1. amorphous Si70Na30 oxide: r2SCAN+rVV10 (remark: a learned potential made the glass) harmonic heat capacity (500 K) 1.00 J/(g K), harmonic heat capacity (600 K) 1.06 J/(g K)
2. CaSb2SnO6 (No. 146), +2.25% shear strain between [1-100] and [0001]: rMS-RPBEl (remark: doubtful) energy relative to the unstrained cell 0.119 meV/atom, shear stress 0.313 GPa
3. a-O-Hf-Si (16.7 at.% Hf and 16.7 at.% Si, balance O), Te_Hf defect: HSE06 hybrid DFT (remark: this method missed its lab check; a learned potential made the glass; often inside a band) standard deviation over sites of the vertical level above valence band (charge +1 to +2) 0.32 eV, standard deviation over sites of the vertical level above valence band (charge 0 to +1) 0.19 eV
4. amorphous hafnium aluminum zirconium oxynitride (Hf0.68Al0.2Zr0.12O1.2N0.467): r2SCAN with HSE06's shift (remark: a learned potential made the glass) theoretical Tauc gap 3.625 eV, refractive index at 633 nm 2.264
5. Ga2SnGeS6 (No. 43): PBE+D3 (remark: D3 may have made this false; it relaxed far from the starting structure) formation energy -0.53 eV per atom
6. Ba3Ag2S4 (barium silver sulfide) (No. 12): r2SCAN+rVV10 field gradient Vzz (Ag) 4.09 ×10²¹ V/m², field gradient's asymmetry (Ag) 0.74
7. Mg2Rh4GaSi (magnesium rhodium gallium silicide) (No. 123): PBEsol+DMFT theoretical band gap 0.00 eV
8. Na2InCrS4 (sodium indium chromium sulfide) (No. 10): r2SCAN meta-GGA mean Bader charge (Na) 0.86 e, mean Bader charge (In) 1.46 e, mean Bader charge (Cr) 1.45 e, mean Bader charge (S) -1.16 e
9. Fe2CoNiN (iron cobalt nickel nitride) (No. 123): r2SCAN meta-GGA permittivity at 633 nm (ε1) -0.08, permittivity at 633 nm (ε2) 17
10. intermetallic PrCuSn (No. 194): r2SCAN+SOC (remark: The undoped crystal's own electrons and holes change the coefficient by 10 μV/K or more up to 10²¹ per cm³ at 300 K, up to 10²¹ at 600 K and up to 10²¹ at 900 K, and the second set's often at heavier doping and lower temperature too. Those values, of which some even have their sign reversed, hang on the overlap, and on giving electrons and holes the same relaxation time. r2SCAN can close a real gap. In the DFT code and without spin-orbit coupling, HSE06 gives these bands no gap) undoped Seebeck coefficient with scattering by density of states (300 K) 21 μV/K, undoped Seebeck coefficient with scattering by density of states (600 K) 32 μV/K, undoped Seebeck coefficient with scattering by density of states (900 K) 34 μV/K
11. intermetallic Ni3Bi (No. 69): HSE06 hybrid DFT (remark: doubtful: it relaxed to a cell whose proportions differ from the given one's by over 8%) theoretical band gap 0.00 eV
12. YPS (No. 11): r2SCAN meta-GGA bulk over shear modulus 1.96, longitudinal sound speed 7.27 km/s, transverse sound speed 4.01 km/s, mean sound speed 4.47 km/s, Debye temperature 565 K, minimum lattice thermal conductivity 1.5 W/(m K)
13. intermetallic VRuCoNi (No. 47): r2SCAN meta-GGA (remark: doubtful) density 9.387 g/cm³, mean distance to the nearest neighbour 2.542 Å, lattice constant a 3.568 Å, lattice constant b 3.622 Å, lattice constant c 3.691 Å, mean distance from the Ni site to its 12 nearest neighbours 2.565 Å
14. (1 1 0)-oriented Heusler Ni2CuSn surface: r2SCAN meta-GGA adsorption energy of whole H2 in r2SCAN -0.24 eV
15. La3BiTe6 (lanthanum bismuth telluride) (No. 36): r2SCAN+rVV10 electrons per atom (filled shells, La 5d) 1.9, electrons per atom (filled shells, La 4f) 0.2, band centre from the valence band top (filled shells, La 4f) -1.14 eV, electrons per atom (filled shells, Bi 6s) 1.9, band centre from the valence band top (filled shells, Bi 6s) -10.96 eV, electrons per atom (filled shells, Bi 6p) 2.6
16. intermetallic TiNbMoCo (No. 216): r2SCAN meta-GGA colour CIELAB (L*) 84, colour CIELAB (a*) -3, colour CIELAB (b*) 0.00, colour CIELAB (C*) 3